{"compound": "hexagonal Ti5CoSb3", "space_group": "P63/mcm", "method": "r2SCAN", "ΔE_hull [meV per atom]": 57, "crystal binding energy relative to isolated atoms [eV atom⁻¹]": 4.51, "DOS at the Fermi level [per eV per atom]": 0.54, "γ_bare [mJ/(mol K²)]": 11.52, "ρ [g/cm³]": 7.04, "energy of formation including the spin-orbit interaction [eV atom⁻¹]": -0.528}